First-principles data

HfTiPd4 (Cmmm) by r2SCAN → mean interatomic distance between hafnium and its 14 nearest neighbouring atoms 2.936 Å